Nb3N2 in Pbcn by r²SCAN+rVV10 => unit cell volume 246.8 Å³, number of formula units Z 4, volume per atom 12.34 Å³
O6 Pb2 Sn1 Zr1 in P4mm, tetragonal by RPBE => unit cell volume 150.6 Å³, number of formula units Z 1
Hf1 N4 Zr3 in P-6m2, hexagonal by r²SCAN => unit-cell volume 190.8 Å³, number of formula units Z 2
Mg4 Se5 Sn1 in R-3m, rhombohedral by GGA-PBEsol => unit cell volume (hexagonal axes, Z = 3) 646.7 Å³
NdMgNi4 in F-43m by r²SCAN => conventional cell volume 346.1 Å³, number of atoms in the cell 24
Cu2BeSiTe4 in I-4 by r²SCANh => unit cell volume (16 atoms) 399.7 Å³, volume per atom 24.98 Å³
Ti4Ni4In2SbAs in I-4 by PET-OMat-S+D3(BJ) (machine-learned potential) => unit cell volume 390.3 Å³, number of atoms in the cell 24
Ni2 Ru4 Ti1 V1 in Cmmm, orthorhombic by PET-OMat-S (machine-learned potential) => unit cell volume 209.8 Å³, number of atoms in the cell 16, volume per atom 13.11 Å³
As1 C1 Ti1 W1 in P-6m2, hexagonal by PET-OMat-S (machine-learned potential) => unit-cell volume (Z = 2) 106.7 Å³, volume per atom 13.34 Å³
SiSn in F-43m by PET-OMat-S (machine-learned potential) => unit-cell volume 223.8 Å³, number of atoms in the cell 8
Au4 La1 Zn3 in P4/mmm, tetragonal by GGA-PBEsol => conventional cell volume 153.7 Å³, number of formula units Z 1
KNaTiO3 in C2/c by r²SCAN => unit cell volume 341.5 Å³, number of atoms in the cell 24
Bi2 Cu1 Mn1 O6 in P2$_1$/c, monoclinic by r²SCAN => volume of the conventional unit cell 236.0 Å³, number of formula units Z 2
Pb1 Se3 Tl2 in I4/mmm, tetragonal by r²SCAN => volume of the conventional unit cell 338.2 Å³, number of atoms in the cell 12
Fe6 H4 O11 in C2, monoclinic by r²SCAN+U+rVV10 => volume of the unit cell 1119 Å³, number of atoms in the cell 126, volume per atom 8.880 Å³
B2 YZn by GGA-PBEsol => volume of the unit cell (Z = 1) 43.61 Å³, volume per atom 21.80 Å³